Hf5Al2C3 (R-3m, rhombohedral) by DFT (PBEsol) => volume of the unit cell (hexagonal axes, 30 atoms) 465.0 Å³, volume per atom 15.50 Å³
CaLa2NiO6 (P2_1/c, monoclinic) by r²SCAN+U => volume of the conventional unit cell (20 atoms) 255.4 Å³
AgLaPt2Al2 (P-3m1, trigonal) by N12 => volume of the unit cell 113.3 Å³, number of atoms in the cell 6
CoSn (P2_1/m, monoclinic) by HSE06 hybrid DFT => unit-cell volume (4 atoms) 61.67 Å³
InPbTe (R-3m, rhombohedral) by rVV10 => unit cell volume (hexagonal axes) 711.9 Å³, number of atoms in the cell 18
CuGaGe3 (P3121) by r2SCAN meta-GGA => unit cell volume 264.3 Å³, number of formula units Z 3
Li6AsPO8 (Pm, monoclinic) by MACE-MPA-0+D3(BJ) (machine-learned potential) => unit-cell volume 162.4 Å³, number of formula units Z 1
Ni5Au3In4 (P3m1) by PET-OMat-S (machine-learned potential) => unit cell volume 193.5 Å³, number of atoms in the cell 12
PtAu3 (P4/mmm) by MACE-MPA-0 (machine-learned potential) => cell volume 69.58 Å³, number of atoms in the cell 4
KLuGe2O6 (C2/c, monoclinic) by r2SCAN meta-GGA => unit cell volume 559.2 Å³, number of formula units Z 4
orthorhombic monostrontium ruthenate by DFT (PBEsol) => conventional cell volume (Z = 4) 237.3 Å³
SrInAlO4 (P2_12_12_1, orthorhombic) by r2SCAN meta-GGA => unit cell volume 369.0 Å³, number of formula units Z 4
KV2F5 (Imm2) by r²SCAN+U => unit cell volume (Z = 2) 282.9 Å³, volume per atom 17.68 Å³
K3ScF6 (C2/m, monoclinic) by DFT (PBEsol) => volume of the unit cell (Z = 2) 345.3 Å³
B3NPAs (P3m1) by DFT (PBE) => cell volume V (Z = 1) 63.75 Å³
RbSeO2F (Cc) by r2SCAN meta-GGA => volume of the unit cell 363.6 Å³, number of formula units Z 4